Computed values

| formula | symmetry | case | method | remark | result |
|---|---|---|---|---|---|
| Cu₂MgTiS₄ | I4̄2m | Ti-site Nb, in the growth regime where the defect forms most readily | r²SCAN with HSE06 band edges | further charges may be stable | defect formation energy at the valence band maximum (q = +1) -0.04 eV; defect formation energy at the valence band maximum (q = 0) 1.38 eV; defect formation energy at the valence band maximum (q = -1) 3.47 eV |
| CdSbP | C2 | P-site Si, in the growth regime where the defect forms most readily | r²SCAN+rVV10 with HSE06 band edges | - | defect formation energy at the valence band maximum (q = 0) 1.69 eV; defect formation energy at the valence band maximum (q = -1) 1.69 eV |
| MgTe₂O₅ | Pbcn | Te-on-Mg antisite defect, in the growth regime where the defect forms most readily | r²SCAN with HSE06 band edges | - | defect formation energy at the valence band maximum (q = +2) -0.87 eV; defect formation energy at the valence band maximum (q = +1) 1.48 eV; defect formation energy at the valence band maximum (q = -1) 4.36 eV; defect formation energy at the valence band maximum (q = -2) 6.14 eV |
| alpha-diarsenic triselenide | - | H in an interstitial position, in the growth regime where the defect forms most readily | r²SCAN+rVV10 with HSE06 band edges | - | defect formation energy at the valence band maximum (q = +1) 0.48 eV; defect formation energy at the valence band maximum (q = 0) 1.81 eV; defect formation energy at the valence band maximum (q = -1) 2.61 eV |